First-principles data

When H₅K₃Ni (P4/mbm, no. 127) is calculated with r²SCAN, the cohesive energy is 2.36 eV/atom and the ρ_calc is 2.04 g/cm³.
When Ba (Im-3m) is measured, the cohesive energy is 1.843 eV per atom (standard enthalpy of atomisation) and the density is 3.7 g/cm³. We ran r²SCAN on Ba (Cmcm, no. 63) and found that its cohesive energy is 2.01 eV/atom and its ρ_calc is 3.45 g/cm³.
We ran r²SCAN on AlBa₄In₃ (Pmm2, no. 25) and found that its cohesive energy is 2.82 eV/atom and its ρ_calc is 4.70 g/cm³.
We ran r²SCAN on Ag₂F₉Rb₃ (P3̄m1, no. 164) and found that its cohesive energy is 3.17 eV/atom and its ρ_calc is 4.44 g/cm³.
When BeMgSe₂ (P4̄m2, no. 115) is calculated with AFQMC, the cohesive energy is 3.748 eV/atom.
We ran r²SCAN on Fe5O8 (C2/m) and found that its cohesive energy is 5.11 eV/atom.
When Ba₂RhZn (P6₃/mmc, no. 194) is calculated with r²SCAN+rVV10, the cohesive energy is 3.31 eV/atom and the ρ_calc is 5.09 g/cm³.
We ran r²SCAN on Rb2AmO4 (I4/mmm) and found that its cohesive energy is 4.29 eV/atom, its ρ_calc is 6.10 g/cm³ and its energy of formation including the spin-orbit interaction is -2.233 eV/atom.
We ran AFQMC on Bi₂S₂Te (Cm, no. 8) and found that its cohesive energy is 3.085 eV/atom.
We ran r²SCAN+rVV10 on La3AuO (Cmcm) and found that its cohesive energy is 5.45 eV/atom, its ρ_calc is 8.40 g/cm³ and its energy of formation including the spin-orbit interaction is -1.592 eV/atom.